| Crystal | Symmetry | Method | Fermi-level density of states [per eV per atom] |
|---|---|---|---|
| Sn6Co6Sc | P6/mmm | DFT (r2SCAN) | 0.58 |
| Sc2ZrZn2 | P4/mbm | DFT (r2SCAN) | 0.78 |
| Fe4VTa5 | P4/mmm | DFT (r2SCAN) | 0.70 |
| AlInBa3Si2 | Imm2 | DFT (r2SCAN) | 0.39 |
| Al6InZn12 | R-3m | DFT (r2SCAN) | 0.35 |
| Pt6Ni2Mn | C2/m | DFT (r2SCAN) | 0.66 |
| Co3Ti2Si2 | R3m | DFT (r2SCAN) | 0.50 |
| Al2Zn3 | R-3m | DFT (r2SCAN) | 0.26 |
| AlCu3Mg2 | P63/mmc | DFT (r2SCAN) | 0.27 |
| PtNi2Sc5 | I4/mcm | DFT (r2SCAN) | 1.15 |
| Bi2Ba6AsS | P21/c | r2SCAN+rVV10 | 0.38 |
| Fe7Y3B2 | P63/mmc | DFT (r2SCAN) | 0.42 |